DFT results

CsAlI4 (space group P212121) by r2SCAN => magnetic moment 0.00 μB per formula unit
Sc3Ge2 (space group P4/mbm) by r2SCAN => magnetic moment 0.00 μB per formula unit
BaCuTiTe3 (space group Cmcm) by PBEsol => magnetic moment 0.98 μB per formula unit
Pd3Au4 (space group Immm) by r²SCAN+rVV10 => magnetic moment 0.00 μB per formula unit
Na3InCl6 (space group P-31c) by r²SCAN+rVV10 => magnetic moment 0.00 μB per formula unit
Au3Tl3P2 (space group R-3m) by r²SCAN+rVV10 => magnetic moment 0.00 μB per formula unit
Cu5CoO4 (space group Aea2) by PBE+U (remark: another spin order may be lower) => magnetic moment 2.67 μB per formula unit
scheelite-type USiO4 by HISS (remark: another spin order may be lower) => magnetic moment 2.00 μB per formula unit
ThCu2Si2 (space group I4/mmm) by r2SCAN => magnetic moment 0.00 μB per formula unit
Li4Mn5Sn3O16 (space group Cm) by PBE+U (remark: another spin order may be lower) => magnetic moment 19.01 μB per formula unit
PuMn2Si2 (space group I4/mmm) by HSE06 (remark: other calculations of this phase find no net moment) => magnetic moment 11.83 μB per formula unit
Na2SnTeO6 (space group P21/c) by r2SCAN => magnetic moment 0.00 μB per formula unit